Computed values

La2Ir3PtSn4 intermetallic (space group No. 115) | r2SCAN | mean Bader basin volume (La) 22.2 Å³ | mean Bader basin volume (Ir) 25.6 Å³ | mean Bader basin volume (Pt) 24.0 Å³ | mean Bader basin volume (Sn) 19.1 Å³
Cl4S2Tl (space group No. 1) | r2SCAN+rVV10 | mean Bader basin volume (Tl) 26.5 Å³ | mean Bader basin volume (S) 24.5 Å³ | mean Bader basin volume (Cl) 31.3 Å³
RbNa2Cd2F7 (rubidium sodium cadmium fluoride) (space group No. 139) | r2SCAN | mean Bader basin volume (Rb) 26.5 Å³ | mean Bader basin volume (Na) 7.9 Å³ | mean Bader basin volume (Cd) 14.0 Å³ | mean Bader basin volume (F) 16.4 Å³
YFe4Si6 (yttrium iron silicide) (space group No. 121) | r2SCAN | mean Bader basin volume (Y) 13.7 Å³ | mean Bader basin volume (Fe) 12.6 Å³ | mean Bader basin volume (Si) 14.5 Å³
La2Mg2Al15 intermetallic (space group No. 166) | r2SCAN | mean Bader basin volume (La) 23.6 Å³ | mean Bader basin volume (Mg) 6.4 Å³ | mean Bader basin volume (Al) 19.9 Å³
Pd3Ag4Au4 intermetallic (space group No. 38) | r2SCAN | mean Bader basin volume (Pd) 16.3 Å³ | mean Bader basin volume (Ag) 16.4 Å³ | mean Bader basin volume (Au) 19.6 Å³
nickel ultraphosphate (NiP4O11) (space group No. 14) | r2SCAN+U | mean Bader basin volume (Ni) 8.7 Å³ | mean Bader basin volume (P) 2.9 Å³ | mean Bader basin volume (O) 16.0 Å³
Sc3P2Te (space group P-3m1) | r2SCAN | mean Bader basin volume (Sc) 11.1 Å³ | mean Bader basin volume (P) 28.1 Å³ | mean Bader basin volume (Te) 35.4 Å³
Zr9Pt11 intermetallic (space group No. 87) | r2SCAN | mean Bader basin volume (Zr) 12.9 Å³ | mean Bader basin volume (Pt) 23.2 Å³
BaPtAuBi2 (space group P21/m) | r2SCAN+rVV10 | mean Bader basin volume (Ba) 27.2 Å³ | mean Bader basin volume (Pt) 27.5 Å³ | mean Bader basin volume (Au) 26.4 Å³ | mean Bader basin volume (Bi) 27.0 Å³
As2F12MnO4S2 (space group No. 43) | r2SCAN+U | mean Bader basin volume (Mn) 10.3 Å³ | mean Bader basin volume (As) 5.1 Å³ | mean Bader basin volume (S) 14.8 Å³ | mean Bader basin volume (O) 18.0 Å³ | mean Bader basin volume (F) 15.2 Å³
ZrPd12In3 intermetallic (space group No. 123) | r2SCAN | mean Bader basin volume (Zr) 12.3 Å³ | mean Bader basin volume (Pd) 16.6 Å³ | mean Bader basin volume (In) 14.7 Å³
Li3YS3 (lithium yttrium sulfide) (space group No. 148) | r2SCAN | mean Bader basin volume (Li) 3.6 Å³ | mean Bader basin volume (Y) 14.4 Å³ | mean Bader basin volume (S) 36.4 Å³
Sc2GeO5 (space group C2/c) | r2SCAN | mean Bader basin volume (Sc) 8.7 Å³ | mean Bader basin volume (Ge) 7.5 Å³ | mean Bader basin volume (O) 15.3 Å³
MoNi2Pt5 intermetallic (space group No. 55) | r2SCAN | mean Bader basin volume (Mo) 12.1 Å³ | mean Bader basin volume (Ni) 10.2 Å³ | mean Bader basin volume (Pt) 16.2 Å³
BGe2Ru2Y (space group No. 123) | r2SCAN | mean Bader basin volume (Y) 15.3 Å³ | mean Bader basin volume (Ru) 16.5 Å³ | mean Bader basin volume (Ge) 18.0 Å³ | mean Bader basin volume (B) 8.8 Å³